the Ca3MgNi2 (100) surface in C2/m (Ca termination above Ca and Ca) was studied in r2SCAN+rVV10, where its average surface stress (fxx + fyy)/2 (positive in tension) equals -0.1 N/m.
Within r2SCAN+rVV10, the C22H18CuN10O14S4 (1-10) surface in P-1 (O termination above a half layer of O2N2H2, H, C2O and N) is found to have an average surface stress (fxx + fyy)/2 (positive in tension) of 0.1 N/m.
Within r2SCAN, the GdRh3B2 (0001) surface in P6/mmm (a half layer of Rh termination above GdB2) is found to have an average surface stress (fxx + fyy)/2 (positive in tension) of 1.2 N/m.
Within r2SCAN+rVV10, the (100) surface of YTe2 in P4/nmm (ending in YTe2 over YTe2) is found to have an average surface stress (fxx + fyy)/2 (positive in tension) of 0.8 N/m.
Within r2SCAN+rVV10, the Ag2InSbS4 (010) surface in Pmn2_1 (Ag2S2 termination above Sb) is found to have an average surface stress (fxx + fyy)/2 (positive in tension) of 0.4 N/m.
Within r2SCAN, the Tm3Ir (100) surface in Pnma (2 Tm termination above Ir) is found to have an average surface stress (fxx + fyy)/2 (positive in tension) of 0.9 N/m.
Within r2SCAN+rVV10, the chalcopyrite CdGeAs2 (001) surface (a half layer of As termination above CdGe) is found to have an average surface stress (fxx + fyy)/2 (positive in tension) of 1.1 N/m.
The (001) surface of SO3 in P21/c (ending in O over O and SO) was studied in r2SCAN+rVV10, where its average surface stress (fxx + fyy)/2 (positive in tension) equals 0.0 N/m.
the CaPd3O4 (100) surface in Pm-3n (a half layer of CaPd2 termination above PdO4) was studied in r2SCAN, where its average surface stress (fxx + fyy)/2 (positive in tension) equals 1.1 N/m.
the RbCrO3Cl (100) surface in P2_1/c (Cl termination above CrO) was studied in r2SCAN, where its average surface stress (fxx + fyy)/2 (positive in tension) equals 0.1 N/m.
Within r2SCAN, the Ba3SrIrO6 (11-20) surface in R-3c (2 Ba termination above 2 O) is found to have an average surface stress (fxx + fyy)/2 (positive in tension) of 0.7 N/m.
the BaN2 (10-1) surface in C2/c (BaN2 termination above BaN2) was studied in r2SCAN, where its average surface stress (fxx + fyy)/2 (positive in tension) equals 0.8 N/m.